At the PET-OMAD-S (machine-learned potential) level, In2PN [R3m, rhombohedral] shows a volume of the unit cell (hexagonal axes, 12 atoms) of 242.0 Å³.

According to r2SCAN meta-GGA, WRePt2 [Cmcm, orthorhombic] has a volume of the unit cell (16 atoms) of 240.2 Å³.

According to DFT (PBEsol), K2MoCl4Br2 [I4/mmm, tetragonal] has a volume of the unit cell (18 atoms) of 490.9 Å³ and a volume per atom of 27.27 Å³.

According to r2SCAN+rVV10, Sr7Mg2Sb2Te6 [P-3m1, trigonal] has a volume of the unit cell (Z = 1) of 601.1 Å³.

According to PET-OMat-S (machine-learned potential), face-centered cubic Sn has a volume of the unit cell of 112.0 Å³ and a number of atoms in the cell of 4.

At the r2SCAN meta-GGA level, BiMgTi(PO4)3 [R3c, rhombohedral] shows a volume of the unit cell (hexagonal axes, Z = 6) of 1337 Å³.

According to HSE06 hybrid DFT, Fr2KYCl6 [Fm-3m, cubic] has a volume of the unit cell of 1452 Å³, a number of formula units Z of 4 and a volume per atom of 36.29 Å³.

At the r2SCAN+U level, Li4MnSn2O7 [C2/c] shows a volume of the unit cell of 561.7 Å³ and a number of formula units Z of 4.

According to r2SCAN+rVV10, Cs8Cu16IrV7Se32 [P1, triclinic] has a volume of the unit cell of 1660 Å³ and a number of atoms in the cell of 64.

According to r2SCAN+rVV10, Au2BrCl3 [P-1, triclinic] has a volume of the unit cell of 308.4 Å³ and a number of formula units Z of 2.

According to PBEsol+D3, BaCdOSe [P63mc] has a volume of the unit cell of 195.8 Å³, a number of formula units Z of 2 and a volume per atom of 24.48 Å³.

According to PET-OMat-S+D3(BJ) (machine-learned potential), Na3HoCl6 [P2_1/c, monoclinic] has a volume of the unit cell (Z = 2) of 485.8 Å³.

At the vdW-DF-cx level, Pd2AuHg [Fm-3m, cubic] shows a volume of the unit cell of 266.2 Å³, a number of formula units Z of 4 and a volume per atom of 16.64 Å³.

According to r2SCAN meta-GGA, Ga5P4As [Cm, monoclinic] has a volume of the unit cell (20 atoms) of 414.4 Å³.

According to MACE-MPA-0 (machine-learned potential), TaPt [P4/mmm, tetragonal] has a volume of the unit cell of 32.71 Å³ and a number of formula units Z of 1.

According to MACE-MPA-0 (machine-learned potential), ZnSnN2 [R3m, rhombohedral] has a volume of the unit cell (hexagonal axes, 12 atoms) of 169.2 Å³ and a volume per atom of 14.10 Å³.

According to DFT-LDA, Mg2CeCu9 [P6_3/mmc, hexagonal] has a volume of the unit cell of 329.2 Å³, a number of formula units Z of 2 and a volume per atom of 13.72 Å³.

According to r2SCAN+rVV10, InCrBr3 [P2_1/c, monoclinic] has a volume of the unit cell of 562.4 Å³, a number of atoms in the cell of 20 and a volume per atom of 28.12 Å³.

According to MACE-MPA-0 (machine-learned potential), Mg2Zn2SiGeO8 [Imm2, orthorhombic] has a volume of the unit cell of 289.6 Å³ and a number of formula units Z of 2.

According to revPBE, EuZn2P2 [P-3m1] has a volume of the unit cell (Z = 1) of 102.0 Å³ and a volume per atom of 20.41 Å³.

At the MACE-MPA-0 (machine-learned potential) level, NaLiNb2O6 [R3, rhombohedral] shows a volume of the unit cell (hexagonal axes) of 378.0 Å³ and a number of formula units Z of 3.

At the r2SCAN meta-GGA level, Cu2GaGe3 [P-4m2] shows a volume of the unit cell (6 atoms) of 99.38 Å³.

According to MACE-MPA-0 (machine-learned potential), MgSr [Pm-3m, cubic] has a volume of the unit cell of 73.31 Å³ and a number of formula units Z of 1.

According to HSE06 hybrid DFT, Ti2MoB2 [P4/mbm, tetragonal] has a volume of the unit cell of 113.2 Å³ and a number of formula units Z of 2.

At the r2SCAN meta-GGA level, BaCd2AgGe [I4mm] shows a volume of the unit cell of 254.0 Å³ and a number of atoms in the cell of 10.

According to PET-OMat-S (machine-learned potential), Ni2CoTaO6 [R3, rhombohedral] has a volume of the unit cell (hexagonal axes) of 319.2 Å³ and a number of formula units Z of 3.

At the GFN1-xTB (tight binding) level, In3Al2P2As3 [R3m] shows a volume of the unit cell (hexagonal axes) of 734.8 Å³, a number of formula units Z of 3 and a volume per atom of 24.49 Å³.

At the rev-vdW-DF2 level, bct In shows a volume of the unit cell (2 atoms) of 54.09 Å³ and a volume per atom of 27.05 Å³.

According to HSE06 hybrid DFT, Mg3HfTa6O20 [P2/c, monoclinic] has a volume of the unit cell of 685.2 Å³, a number of formula units Z of 2 and a volume per atom of 11.42 Å³.

At the DFT (PBEsol) level, Zr2Cu3 [P4/nmm, tetragonal] shows a volume of the unit cell (10 atoms) of 156.9 Å³ and a volume per atom of 15.69 Å³.

According to DFT (PBE), In2B2P3Sb [Cmm2, orthorhombic] has a volume of the unit cell of 322.8 Å³, a number of atoms in the cell of 16 and a volume per atom of 20.17 Å³.

According to r2SCAN meta-GGA, Ac3BC2N [Cmcm, orthorhombic] has a volume of the unit cell (Z = 4) of 558.0 Å³.